{"compound": "Cu4CoSnSiS7", "space_group": "P1", "method": "DFT-PBEsol", "remark": "not the ground state", "volume of the conventional unit cell [Å³]": 251.4, "number of formula units Z": 1}
{"compound": "monoclinic SiTeS", "space_group": "P21/c", "method": "HSE06+D3", "volume of the conventional unit cell (12 atoms) [Å³]": 324.7}
{"compound": "CaF2-type CoSi2", "method": "DFT-PBEsol", "volume of the conventional unit cell (Z = 4) [Å³]": 149.9}
{"compound": "A15 Mo3Al", "space_group": "Pm-3n", "method": "PET-MAD-S 1.6 (machine-learned potential)", "volume of the conventional unit cell [Å³]": 121.9, "number of formula units Z": 2, "volume per atom [Å³]": 15.23}